Y3BiO7 in Cmcm, at 300 K by r2SCAN meta-GGA -> phonon frequency below which 50% of the heat is carried 56 1/cm, phonon frequency below which 90% of the heat is carried 250 1/cm
monoclinic Rb$_3$KU$_2$Te$_6$ in C2/m by r2SCAN+rVV10 -> occupied U 5f band centre relative to the VBM -0.69 eV, n(Te 5s) per atom summed over filled states 1.7, occupied Te 5s band centre relative to the VBM -10.12 eV, n(Te 5p) per atom summed over filled states 4.7, occupied Te 5p band centre relative to the VBM -1.70 eV